Simulation summary

orthorhombic HfSnO4 (Cmmm)
functional: DFT-r2SCAN
κ_ph,a (300 K, r2SCAN BTE): 27.15 W m-1 K-1
r2SCAN lattice thermal conductivity κ_L in the b direction at 300 K from the phonon Boltzmann equation: 25.41 W m-1 K-1
c-axis phonon thermal conductivity κ_ph at T = 300 K (Boltzmann transport equation, r²SCAN meta-GGA): 46.82 W m-1 K-1
MFP below which phonons contribute 50% of κ_lat at 300 K (r²SCAN, BTE): 75.9 nm
κ_L (avg., isotopically pure, 300 K, r2SCAN-BTE): 33.76 W m-1 K-1
four-phonon contribution to the total scattering rate of heat-carrying phonons at 300 K (BTE, r2SCAN): 4.0 %

tetragonal BeCdSn2P4 (I-4)
functional: DFT-r2SCAN
κ_ph,a (300 K, r2SCAN BTE): 18.53 W m-1 K-1
r2SCAN lattice thermal conductivity κ_L in the b direction at 300 K from the phonon Boltzmann equation: 18.53 W m-1 K-1
c-axis phonon thermal conductivity κ_ph at T = 300 K (Boltzmann transport equation, r²SCAN meta-GGA): 17.21 W m-1 K-1
MFP below which phonons contribute 50% of κ_lat at 300 K (r²SCAN, BTE): 390.9 nm
κ_L (avg., isotopically pure, 300 K, r2SCAN-BTE): 19.44 W m-1 K-1
four-phonon contribution to the total scattering rate of heat-carrying phonons at 300 K (BTE, r2SCAN): 7.7 %

rhombohedral NaGe3SbTe5 (R3m)
functional: r²SCAN+rVV10
κ_ph,a (300 K, r2SCAN BTE): 1.27 W m-1 K-1
r2SCAN lattice thermal conductivity κ_L in the b direction at 300 K from the phonon Boltzmann equation: 1.27 W m-1 K-1
c-axis phonon thermal conductivity κ_ph at T = 300 K (Boltzmann transport equation, r²SCAN meta-GGA): 0.63 W m-1 K-1
MFP below which phonons contribute 50% of κ_lat at 300 K (r²SCAN, BTE): 5.9 nm
κ_L (avg., isotopically pure, 300 K, r2SCAN-BTE): 1.06 W m-1 K-1
four-phonon contribution to the total scattering rate of heat-carrying phonons at 300 K (BTE, r2SCAN): 13.7 %

MgZnO2 (I41/amd)
functional: DFT-r2SCAN
κ_ph,a (300 K, r2SCAN BTE): 14.98 W m-1 K-1
r2SCAN lattice thermal conductivity κ_L in the b direction at 300 K from the phonon Boltzmann equation: 14.98 W m-1 K-1
c-axis phonon thermal conductivity κ_ph at T = 300 K (Boltzmann transport equation, r²SCAN meta-GGA): 14.20 W m-1 K-1
MFP below which phonons contribute 50% of κ_lat at 300 K (r²SCAN, BTE): 313.3 nm
κ_L (avg., isotopically pure, 300 K, r2SCAN-BTE): 14.90 W m-1 K-1
four-phonon contribution to the total scattering rate of heat-carrying phonons at 300 K (BTE, r2SCAN): 10.3 %

orthorhombic RbSb (P212121)
functional: DFT-r2SCAN
κ_ph,a (300 K, r2SCAN BTE): 0.45 W m-1 K-1
r2SCAN lattice thermal conductivity κ_L in the b direction at 300 K from the phonon Boltzmann equation: 0.23 W m-1 K-1
c-axis phonon thermal conductivity κ_ph at T = 300 K (Boltzmann transport equation, r²SCAN meta-GGA): 0.28 W m-1 K-1
MFP below which phonons contribute 50% of κ_lat at 300 K (r²SCAN, BTE): 5.8 nm
κ_L (avg., isotopically pure, 300 K, r2SCAN-BTE): 0.32 W m-1 K-1
four-phonon contribution to the total scattering rate of heat-carrying phonons at 300 K (BTE, r2SCAN): 15.8 %

Sr3W2O9 (C2/c)
functional: DFT-r2SCAN
κ_ph,a (300 K, r2SCAN BTE): 2.03 W m-1 K-1
r2SCAN lattice thermal conductivity κ_L in the b direction at 300 K from the phonon Boltzmann equation: 1.81 W m-1 K-1
c-axis phonon thermal conductivity κ_ph at T = 300 K (Boltzmann transport equation, r²SCAN meta-GGA): 1.11 W m-1 K-1
MFP below which phonons contribute 50% of κ_lat at 300 K (r²SCAN, BTE): 2.0 nm
κ_L (avg., isotopically pure, 300 K, r2SCAN-BTE): 1.65 W m-1 K-1
four-phonon contribution to the total scattering rate of heat-carrying phonons at 300 K (BTE, r2SCAN): 16.3 %

trigonal Ca2ZnO3 (P-3m1)
functional: DFT-r2SCAN
κ_ph,a (300 K, r2SCAN BTE): 3.57 W m-1 K-1
r2SCAN lattice thermal conductivity κ_L in the b direction at 300 K from the phonon Boltzmann equation: 3.57 W m-1 K-1
c-axis phonon thermal conductivity κ_ph at T = 300 K (Boltzmann transport equation, r²SCAN meta-GGA): 1.92 W m-1 K-1
MFP below which phonons contribute 50% of κ_lat at 300 K (r²SCAN, BTE): 2.3 nm
κ_L (avg., isotopically pure, 300 K, r2SCAN-BTE): 3.04 W m-1 K-1
four-phonon contribution to the total scattering rate of heat-carrying phonons at 300 K (BTE, r2SCAN): 24.5 %

hexagonal Ba3Co(CN)3 (P63/m)
functional: DFT-r2SCAN
κ_ph,a (300 K, r2SCAN BTE): 2.08 W m-1 K-1
r2SCAN lattice thermal conductivity κ_L in the b direction at 300 K from the phonon Boltzmann equation: 2.08 W m-1 K-1
c-axis phonon thermal conductivity κ_ph at T = 300 K (Boltzmann transport equation, r²SCAN meta-GGA): 4.18 W m-1 K-1
MFP below which phonons contribute 50% of κ_lat at 300 K (r²SCAN, BTE): 43.7 nm
κ_L (avg., isotopically pure, 300 K, r2SCAN-BTE): 2.79 W m-1 K-1
four-phonon contribution to the total scattering rate of heat-carrying phonons at 300 K (BTE, r2SCAN): 16.0 %